römerite (Fe$_3$(SO$_4$)$_4$·14H$_2$O) / r2SCAN+U+rVV10 / total moment μ$_{tot}$ 14.00 μB per formula unit
Co3Cu3Cd2N2 (P-4m2) / DFT (PBEsol) (remark: another spin order may be lower) / total magnetic moment per formula unit 1.94 μB
iron nickel oxide FeNiO$_2$ (P4/mmm) / DFT (PBE) (remark: another spin order may be lower) / total spin moment per formula unit 6.00 μB
Lu$_5$Ni$_2$Cd$_4$ intermetallic (Pbam) / DFT (PBE) / magnetic moment 0.00 μB per formula unit
molybdenum copper oxide MoCuO$_4$ (Cmmm) / DFT (r2SCAN) (remark: another spin order may be lower) / magnetic moment 0.96 μB/formula unit
V$_2$Fe$_3$Ni$_4$ intermetallic (C2/m) / vdW-DF-cx (remark: doubtful) / net moment per formula unit 5.65 μB
CdSi4P4Cl2 (P-3m1) / DFT (r2SCAN) / total spin moment 0.00 μB/formula unit
LiNi2Al (Fm-3m) / DFT (PBE) / net moment 0.00 μB/formula unit
Ru$_4$Rh$_3$ intermetallic (P6$_3$/m) / DFT (r2SCAN) / magnetic moment 0.00 μB/formula unit
CsTl4F5 (C2/m) / r2SCAN+rVV10 / magnetic moment 0.00 μB per formula unit
Hg$_2$GeSiP$_4$ (I-4) / DFT (r2SCAN) / magnetic moment 0.00 μB/formula unit
Na$_2$MnGe$_2$Se$_6$ (I4/mcm) / DFT (PBE) (remark: in its own antiferromagnetic order) / magnetic moment per formula unit 0.00 μB
L11 NiCu (R-3m) / DFT (r2SCAN) (remark: the magnetic order is undecided) / magnetic moment 0.00 μB per formula unit
Mn$_{15}$Ge$_5$C$_4$ (P4/m) / DFT (r2SCAN) / net moment per formula unit 3.66 μB
potassium copper chloride KCuCl$_2$ (I4/mcm) / DFT (r2SCAN) / total spin moment 0.00 μB per formula unit
RbSbV2O6 (I-42m) / LAK (remark: another spin order may be lower) / magnetic moment 2.0 μB per formula unit
vanadia (V$_2$O$_5$) (P4/nmm) / DFT (r2SCAN) / total magnetic moment 0.00 μB per formula unit
tetragonal zircon bismuth orthovanadate (I4$_1$/amd) / DFT (r2SCAN) / magnetic moment per formula unit 0.00 μB
lanthanum thorium nitride LaTh$_3$N$_5$ (P3m1) / DFT (r2SCAN) / total magnetic moment 0.00 μB per formula unit
zirconium monotelluride (ZrTe) (P-6m2) / r2SCAN+rVV10 / total moment μ$_{tot}$ 0.00 μB per formula unit
Ag$_4$HgGe$_2$S$_7$ (Cc) / r2SCANh / magnetic moment 0.00 μB/formula unit
rubidium titanium chloride RbTiCl$_3$ (C2/c) / r2SCAN+U+rVV10 / net magnetic moment 0.00 μB per formula unit
PaBr$_2$Cl (Imm2) / r2SCAN+rVV10 / total spin moment 0.00 μB per formula unit
manganese boride Mn$_5$B$_2$ (C2/c) / DFT (r2SCAN) (remark: another spin order may be lower) / magnetic moment 15.22 μB/formula unit